{"formula": "Ga₂In₂AsP₃", "sg": "No. 5", "case": "wavelength: 670, thickness: 2000, diameter: 20, bias: 3, gap: HSE06, bands: semilocal", "xc": "a photodiode's simulation (drift-diffusion, with HSE06's gap and AMSET on r2SCAN's bands)", "photodiode 3 dB bandwidth [GHz]": 34.45, "quantum efficiency under 670 nm illumination [%]": 99, "product of 3 dB bandwidth and QE [GHz]": 34.10, "saturation current density J_sat [A/cm²]": 4691.3}
{"formula": "CsKZn2As2", "sg": "P-3m1", "case": "wavelength: 630, thickness: 600, diameter: 10, bias: 0.5, gap: HSE06, bands: semilocal", "xc": "a photodiode's simulation (drift-diffusion, with HSE06's gap and AMSET on r2SCAN's bands)", "photodiode 3 dB bandwidth [GHz]": 35.26, "quantum efficiency under 630 nm illumination [%]": 100, "product of 3 dB bandwidth and QE [GHz]": 35.17, "saturation current density J_sat [A/cm²]": 3399.2}
{"formula": "MgSi₁₆O₃₂", "sg": "No. 10", "xc": "a photodiode's simulation (drift-diffusion, with HSE06's gap and AMSET on r2SCAN's bands)", "photodiode 3 dB bandwidth [GHz]": 0.57, "product of 3 dB bandwidth and QE [GHz]": 0.55, "saturation current density J_sat [A/cm²]": 5.9, "quantum efficiency under 248 nm illumination [%]": 97}